At the r²SCAN level, La4MgSn12 (Im-3m) shows a cell volume V of 936.0 Å³, a number of atoms in the cell of 34 and a volume per atom of 27.53 Å³.
At the PET-MAD-S 1.6+D3(BJ) (machine-learned potential) level, Mg3CdAt8 (I-42m) shows a unit cell volume (24 atoms) of 1014 Å³ and a volume per atom of 42.26 Å³.
At the r²SCAN level, Na<sub>2</sub>PO<sub>3</sub> (C2/m) shows a unit cell volume (Z = 4) of 313.0 Å³ and a volume per atom of 13.04 Å³.
At the r²SCAN level, Nb<sub>2</sub>AsS<sub>2</sub> (R3m) shows a unit cell volume (hexagonal axes) of 287.6 Å³ and a number of formula units Z of 3.
According to r²SCAN+rVV10, Sc18NaS21 (P-62m) has a cell volume V of 777.6 Å³ and a number of formula units Z of 1.
At the GGA-PBEsol level, Mg6Cu16Si7 (Fm-3m) shows a volume of the conventional unit cell (116 atoms) of 1543 Å³.
At the GGA-PBEsol level, Zn<sub>2</sub>TeS (P-4m2) shows a volume of the conventional unit cell of 93.43 Å³ and a number of atoms in the cell of 4.
At the GGA-PBEsol level, Al2PAs (I-42d) shows a unit cell volume of 346.4 Å³ and a number of formula units Z of 4.
According to PET-OMat-S (machine-learned potential), WMoRh<sub>2</sub> (P4/mmm) has a volume of the unit cell of 59.41 Å³, a number of formula units Z of 1 and a volume per atom of 14.85 Å³.
According to GGA-PBEsol, PtTe5 (P2/m) has a volume of the unit cell (Z = 1) of 169.4 Å³.
According to PET-MAD-S 1.6 (machine-learned potential), Zr<sub>2</sub>GeSiO<sub>8</sub> (Cmm2) has a cell volume V of 253.9 Å³, a number of formula units Z of 2 and a volume per atom of 10.58 Å³.
At the vdW-DF level, tetragonal SrTiO<sub>3</sub> shows a unit cell volume (Z = 4) of 251.5 Å³.
According to r²SCAN, ScRh3O6 (P21/c) has a cell volume of 868.0 Å³ and a number of atoms in the cell of 80.
At the r²SCAN level, Li<sub>2</sub>MnNiP<sub>2</sub> (P4/nmm) shows a unit cell volume (Z = 2) of 179.4 Å³ and a volume per atom of 14.95 Å³.
At the r²SCAN level, chalcopyrite LiGaTe<sub>2</sub> shows a cell volume of 480.2 Å³, a number of formula units Z of 4 and a volume per atom of 30.01 Å³.
At the r²SCAN level, TaMoN<sub>2</sub> (P-3m1) shows a volume of the unit cell (12 atoms) of 124.9 Å³ and a volume per atom of 10.41 Å³.
According to PET-OMAD-S (machine-learned potential), antiperovskite La<sub>3</sub>AlN has a conventional cell volume of 130.0 Å³ and a number of formula units Z of 1.
At the r²SCAN level, MnRhPtAu (Pmmm) shows a conventional cell volume (4 atoms) of 60.61 Å³.
According to GGA-PBEsol, Ta<sub>3</sub>C<sub>2</sub>S (P6<sub>3</sub>/mmc) has a cell volume of 147.6 Å³ and a number of atoms in the cell of 12.
At the LDA level, Hf<sub>2</sub>TaTiO<sub>8</sub> (Pmm2) shows a cell volume V (12 atoms) of 122.3 Å³.
At the GGA-PBE level, CaY<sub>3</sub>H<sub>6</sub> (R-3m) shows a unit-cell volume (hexagonal axes, Z = 3) of 431.1 Å³.
At the r²SCAN level, orthorhombic CsPbBr<sub>3</sub> shows a conventional cell volume of 769.7 Å³ and a number of atoms in the cell of 20.
At the r²SCAN+rVV10 level, K<sub>8</sub>CdZn<sub>7</sub>As<sub>8</sub> (P-6m2) shows a unit cell volume of 627.4 Å³ and a number of formula units Z of 1.
According to LDA, K2Se3 (Pnma) has a unit cell volume (Z = 4) of 550.5 Å³ and a volume per atom of 27.53 Å³.
According to r²SCAN, Hf<sub>2</sub>MoZn<sub>2</sub> (Cmmm) has a volume of the unit cell (10 atoms) of 177.0 Å³.
According to r²SCAN, K<sub>3</sub>Ta<sub>2</sub>AsSe<sub>11</sub> (Cc) has a unit-cell volume (68 atoms) of 1969 Å³ and a volume per atom of 28.95 Å³.
According to LDA, NiIn<sub>2</sub> (I4/mcm) has a volume of the unit cell of 210.0 Å³ and a number of formula units Z of 4.
According to r²SCAN, BiAlO<sub>3</sub> (R-3c) has a unit-cell volume (hexagonal axes, Z = 6) of 322.5 Å³ and a volume per atom of 10.75 Å³.
According to B1WC, InAl2GaP4 (Pmm2) has a unit cell volume (8 atoms) of 169.8 Å³.
According to r²SCAN, CaBr4 (P-1) has a cell volume V of 319.1 Å³, a number of atoms in the cell of 10 and a volume per atom of 31.91 Å³.
According to HSE, Nb2MoO8 (P1) has a unit-cell volume of 153.7 Å³ and a number of formula units Z of 1.
According to r²SCAN+rVV10, HgCdTe2 (I-42d) has a conventional cell volume of 554.6 Å³, a number of atoms in the cell of 16 and a volume per atom of 34.66 Å³.